First-principles data

formula	space group	case	method	result
Si3CSn2	Imm2	+1.5% biaxial strain in the (100) plane, other dimensions held	DFT-r2SCAN	DOS within ~0.2 eV of EF 0.138 states/eV per atom; strain energy Es 6.091 meV per atom; avg. in-plane stress (+ = tension) 3.021 GPa
ScNbRh4	F-43m	-	vdW-DF-cx	DOS within ~0.2 eV of EF 1.255 states/eV per atom
Hf4SiC2P	P-6m2	-	DFT-HSE06	DOS within ~0.2 eV of EF 0.256 states/eV per atom
CrNa₃O₄	I4̄2m	-	MGGAC	DOS within ~0.2 eV of EF 0.188 states/eV per atom; spin polarization near EF 100 %; maximum local spin moment 0.947 μ_B
In₃AuPt₂Gd₃	P6̄2m	at the lattice parameters of La₃Pt₂AuIn₃	DFT-HSE06	DOS within ~0.2 eV of EF 0.483 states/eV per atom; spin polarization near EF -11.72 %; maximum local spin moment 7.209 μ_B
CuRhTe₄	P2/m	under an applied pressure of 4 GPa	DFT (LDA)	DOS within ~0.2 eV of EF 0.436 states/eV per atom
Ba2Rh2Si3Ge3	C2	-0.75% uniaxial strain along [001]	BEEF-vdW	DOS within ~0.2 eV of EF 0.429 states/eV per atom; strain energy Es 0.435 meV per atom; uniaxial stress (tension positive) -0.805 GPa
B33 NiHf	-	-	DFT (LDA)	DOS within ~0.2 eV of EF 0.621 states/eV per atom; mean Fermi velocity ⟨vF⟩ 3.357 10⁵ m/s
VTe2	P63mc	-	r2SCAN+D3(BJ)	DOS within ~0.2 eV of EF 0.688 states/eV per atom; spin polarization near EF 74.42 %; maximum local spin moment 1.629 μ_B
IrAuIn2	Fm-3m	-	WC	DOS within ~0.2 eV of EF 0.440 states/eV per atom; mean Fermi velocity ⟨vF⟩ 7.996 10⁵ m/s
Ir₃Sc	Pm3̄m	at the lattice parameters of TiIr₃	DFT-HSE06	DOS within ~0.2 eV of EF 0.757 states/eV per atom; mean Fermi velocity ⟨vF⟩ 4.818 10⁵ m/s
(001) Al₂Mo surface	Cmcm	7.3-Å-thick slab	DFT (LDA)	DOS within ~0.2 eV of EF 0.776 states/eV per atom